Computed values

Formula  Space group  System  Functional  Remark  Result
LaPt9In2  R-3m  -  r2SCAN meta-GGA  -  principal EFG component Vzz at the La site 12.6 ×10²¹ V/m²; (Vxx − Vyy)/Vzz at the La site 0.00; unsigned quadrupole coupling constant (QCC) of La 62.8 MHz; highest La NQR frequency 13.5 MHz; principal EFG component Vzz at the In site -2.25 ×10²¹ V/m²; (Vxx − Vyy)/Vzz at the In site 0.00
chalcopyrite BCuSe2  -  -  DFT (PBEsol)  -  effective mass of electrons 0.42 m_0
crystalline W3TiN4/HfO2 gate stack, with 4.5 interfacial O atoms per nm²  -  -  r²SCAN with HSE06 band edges  a learned potential made the glass; doubtful  Schottky barrier Φp 3.351 eV
CuSScSe2Sr  Cmcm, no. 63  -  r2SCAN meta-GGA  -  average on-site force constant of Sr 63 N/m; average on-site force constant of Cu 67 N/m; average on-site force constant of Sc 103 N/m; average on-site force constant of Se 101 N/m; average on-site force constant of S 122 N/m
NaCuMnCl6  P312  -  HSE06 hybrid DFT  -  calculated Eg (direct) 0.78 eV
Hf4GaSnC2 (hafnium gallium tin carbide)  P-6m2, no. 187  -  r2SCAN meta-GGA  -  Fermi-level DOS including spin-orbit effects 0.27 per eV per atom
S2Se4Ta2W  P3m1, no. 156  -  DFT-LDA  -  formation energy from the elements -0.85 eV per atom
intermetallic CrPd2Ag  P4/mmm, no. 123  external pressure of 4 GPa  DFT (PBEsol)  -  dilatation ΔV/V -2.304 %
SrBi2Al2O7 (strontium bismuth aluminum oxide)  R32, no. 155  -  r2SCAN meta-GGA  -  ΔE_hull 63 meV atom⁻¹; atomization energy per atom 5.21 eV per atom; crystal density 5.60 g/cm3; formation energy E_f calculated with spin–orbit coupling (SOC) -2.362 eV per atom
Gd2O2(SeO4)  I-42m  -  r2SCAN meta-GGA  -  Néel transition temperature 6.1 K; magnetic transition temperature (MFA) 14 K; asymptotic Curie temperature -20 K
Mn2Sn3O8  C2/m  -  r²SCAN+U  -  K0 131 GPa
ordered LiTa0.75Nb0.25O3  R3, no. 146  -  r²SCANh  -  atomic volume 10.4 Å³ per atom
CuGe4Ni2O12  P-1, no. 2  -  r²SCAN+U  -  mh* at 2° from [10−1] 9.7 m_0; mh* at 29° from [101] 21 m_0; mh* (11° from b*) 42 m_0
intermetallic Ba5Mg6  P-6m2, no. 187  -  TPSS  -  average DOS within approximately ±0.4 eV of the Fermi level 1.056 states/eV per atom
SrCuAs (strontium copper arsenide)  P4/nmm, no. 129  -  DFT (PBEsol)  -  atomic volume 21.3 Å³ per atom
ordered W0.5Mo0.5Si0.5Ge1.5  Amm2, no. 38  -  r2SCAN meta-GGA  -  e-ph coupling constant 0.120; electron mean free path λ (300 K) 27.34 nm